DFT results

| formula | functional | remark | result |
|---|---|---|---|
| sodium/InGaP2(110) interface | r2SCAN with HSE06 band edges | this method failed a lab check: a barrier's change between two contacts on one III–V crystal; this method failed a lab check: a barrier's change between two nitrides or other such compounds on Si or Ge | Schottky barrier Φ_n 0.553 eV; Schottky barrier Φ_p 1.18 eV |
| hafnium silicate (100)/zinc orthostannate (001) [spinel (100)] | r2SCAN+rVV10 | - | separation work 1.47 J/m2; shortest film–substrate distance 2.04 Å; interfacial dipole 0.766 eV |